First-principles data

[r²SCAN] ZnNiZr₄ (I422): magnetic moment per formula unit = 0.00 μB
[HSE] La₂SrO₄ (Fd3̄m): magnetic moment = 0.00 μB/formula unit
[r2SCAN+rVV10] Cr₂CaTe₄ (Fd3̄m): M_tot = 6.00 μB per formula unit
[HSE] Co3PdNi2 (Amm2) (remark: another spin order may be lower): total spin moment = 7.76 μB per formula unit
[r2SCAN+U] Ta₂FeO₆ (P4₂/mnm): total spin moment = 4.00 μB/formula unit
[r²SCAN] CuCl (I4/m): total spin moment = 0.00 μB per formula unit
[r²SCAN] AlCo₂Ti (P4/mmm) (remark: another spin order may be lower): total magnetic moment = 1.01 μB/formula unit
[SOGGA11] Co₄Ta (I4/m) (remark: doubtful: it relaxed to a cell whose proportions differ from the given one's by over 8%; another spin order may be lower): magnetic moment = 3.97 μB per formula unit
[MVS] Al₇Co₂Fe₂ (C2/m): total spin moment per formula unit = 5.18 μB
[r²SCAN] Al₆Fe₅ (I4/mmm): magnetic moment = 0.00 μB/formula unit
[r2SCAN+U] MgCrVP₂O₁₀H₂ (P1̄): net moment = 0.00 μB/formula unit
[r²SCAN] α-MgH₂: total magnetic moment per formula unit = 0.00 μB
[r2SCAN+rVV10] Cu₂Ba₃Rb₂Sb₂S₁₀ (C2/m): net moment = 0.00 μB/formula unit
[r2SCAN+rVV10] Re₂SeTe₃ (P3m1) (remark: another spin order may be lower): total magnetic moment = 1.88 μB/formula unit
[r2SCAN+rVV10] Rb2ErCl5 (Pnma) (remark: 4f moments left out): magnetic moment = 0.00 μB per formula unit
[r²SCAN] ZnNb₃ (Pm3̄n): net magnetisation per formula unit = 0.00 Bohr magnetons
[r²SCAN] SnIn₃Au₈ (Cm): magnetic moment = 0.00 μB/formula unit
[r²SCAN] RuSrO₃ (C222₁): net moment = 0.00 μB/formula unit
[r²SCAN] KCo3Os4O12 (Im-3): total magnetic moment = 0.00 μB per formula unit
[r²SCAN] RuSb (P2₁3): total magnetic moment = 0.00 μB/formula unit
[r²SCAN] Cu₂NiBa₃ (Cmcm): magnetic moment = 0.00 μB/formula unit
[r2SCAN+U] W₂FeLi₂O₈ (P1̄): net moment per formula unit = 0.00 μB
[r²SCAN] Zr₂CN (R3̄m): net magnetic moment = 0.00 μB per formula unit
[r²SCAN] AuKCl₂ (I4/mcm): total magnetic moment per formula unit = 0.00 μB